First-principles data

| Crystal | Symmetry | Theory | Cell volume [Å³] | Number of atoms in the cell |
|---|---|---|---|---|
| KO | P63/mmc | SevenNet-l3i5 (machine-learned potential) | 145.8 | 8 |
| Au-Ag-Ga compound Au4AgGa | P2/m, No. 10 | HSE06 hybrid DFT | 103.7 | 6 |